Simulation summary

At the DFT (r2SCAN) level, AgAsO5Sn (space group C2/c) shows an energy above the convex hull of 2 meV atom⁻¹, an E_coh per atom of 4.22 eV/atom, a calculated density of 6.03 g/cm3 and a formation energy with SOC of -1.319 eV/atom.

At the DFT (r2SCAN) level, MnPd7Sb2Te2 (space group I4/mmm) shows an antimony electric field gradient (V_zz) of -17.1 ×10²¹ V/m², an EFG asymmetry parameter η at the Sb site of 0.00, an abs(C_Q) for Sb of 225 MHz, a maximum antimony nuclear quadrupole resonance (NQR) frequency of 67.5 MHz, a tellurium electric field gradient (V_zz) of -13.2 ×10²¹ V/m² and an EFG asymmetry parameter η at the Te site of 0.00.

At the hybrid DFT (HSE06) level, Sc2Hf3Zr3N8 (space group Fmmm) (remark: doubtful: it includes the strain energy of another functional's geometry) shows a ΔE_mix vs. Pm-3m ScZr3N4 and Pm-3m ScHf3N4 of -1.709 meV atom⁻¹.

At the DFT (r2SCAN) level, Sr2Au4In3 (space group Cmce) shows an avg. Bader charge (Sr) of 1.43 e, an avg. Bader charge (Au) of -1.02 e and an avg. Bader charge (In) of 0.41 e.

According to DFT (r2SCAN), MoPd4Pt5 (space group P4/mmm) has a bulk modulus B_0 of 236 GPa.

According to DFT (r2SCAN), Mg6In3Al (space group P-3m1) has a plasma energy of 7.72 eV, an rms electron group velocity at E_F of 11.6 ×10⁵ m/s, a product of resistivity and mean free path of 10.2 ×10⁻¹⁶ Ω m², a plasma frequency along the direction where it is lowest of 6.93 eV, a highest plasma frequency ω_p in any direction of 8.09 eV and a ρλ along the most favorable axis of 9.50 ×10⁻¹⁶ Ω m².

According to DFT (r2SCAN), Ba5Br5Ge (space group C2/m) has a rigidity modulus of 10 GPa and an elastic modulus (E) of 27 GPa.

At the DFT (r2SCAN) level, CrO7RbV2 (space group P2/c) (remark: the magnetic order is undecided) shows a magnetization M of 0.27 μ_B/atom.

At the optB86b-vdW level, Sb2Se2Te (space group R-3m) shows a sliding energy barrier of 4.61 meV/Å^2.

According to SevenNet-0+D3(BJ) (machine-learned potential), YCuSTe (space group P21/c) has an atomic volume of 20.9 Å³ per atom.

According to r2SCAN+U, a random alloy of Co0.75Zn0.25TiO3 (space group R-3) has an average sphere-integrated spin moment magnitude per Co atom of 2.59 μB.

At the DFT (r2SCAN) level, Al3BiKSb3Sn (space group P3m1) shows an atomic volume of 32.7 Å³ per atom.